Simulation summary

Li4Ca3P4 (space group No. 71); AMSET without the carriers' screening of phonons (r2SCAN's bands fitted to HSE06's, with spin-orbit coupling); ratio of POP to total scattering rate for electrons in the pristine crystal at T = 600 K 94 %; thermoelectric power factor (PF) anisotropy ratio, best/worst axis, with electron doping optimised for the best axis (AMSET, T = 600 K) 148.1; maximum n-type power factor along the best axis at 600 K (AMSET) 21.0 μW/(cm K²); electrical conductivity at an electron concentration of 10¹⁹ cm⁻³ and 600 K (AMSET) 20 S/cm; electron mobility at n = 10¹⁹ cm⁻³ and 600 K (AMSET) 12 cm²/Vs